Computed values

When p-type transport in MoP4 (space group C2/c) is calculated with HSE06 + spin-orbit coupling, the (PF/τ)_max (900 K, abs(S) ≥ 100 μV/K) is 18 ×10¹⁰ W/(m K² s).